ErTlS2 (space group R-3m), valence-band holes / DFT-HSE06 / Seebeck coefficient S at room temperature and doping concentration 1e+18 cm⁻³ 369 uV/K / Seebeck coefficient S at room temperature and doping concentration 1e+19 cm⁻³ 182 uV/K / Seebeck coefficient S at room temperature and doping concentration 1e+20 cm⁻³ 55 uV/K